Calculated properties

We ran optB88-vdW on Ni4BGe (P4/mmm) and found that its unit cell volume (Z = 1) is 69.64 Å³.
We ran PBE+D3(BJ) on In3AlSb3As (No. 6) and found that its conventional cell volume is 253.2 Å³ and its number of formula units Z is 1.
We ran r²SCAN on Sc5AsSe5 (C2/m) and found that its volume of the unit cell is 482.5 Å³, its number of formula units Z is 2 and its volume per atom is 21.93 Å³.
When CaNb3O6 (Immm) is calculated with HSE06, the unit-cell volume (40 atoms) is 483.2 Å³ and the volume per atom is 12.08 Å³.
We ran rev-vdW-DF2 on PbWS3Se (No. 156) and found that its volume of the conventional unit cell (Z = 1) is 130.6 Å³.
When AgPbTeF (No. 129) is calculated with PET-MAD-S 1.6 (machine-learned potential), the unit cell volume is 182.3 Å³, the number of formula units Z is 2 and the volume per atom is 22.78 Å³.
We ran r²SCAN on MgSc2Sn (No. 123) and found that its volume of the conventional unit cell is 88.82 Å³ and its number of atoms in the cell is 4.
When Sr2Sc2Ge2O (I4/mmm) is calculated with r²SCAN, the cell volume (Z = 2) is 316.3 Å³.